crystal & space group & theory & density of states at the Fermi energy [per eV per atom] \\
\hline
Sr2Mg3Bi4 & Cmce & r2SCAN+rVV10 & 0.26 \\
ZrNb$_{2}$Mn$_{9}$ & R-3m, no. 166 & r²SCAN & 0.61 \\
FeHf$_{4}$S$_{8}$ & C2/m, no. 12 & r²SCAN & 0.31 \\
Y2Ni4IrAs3 & P-4m2 & r²SCAN & 0.77 \\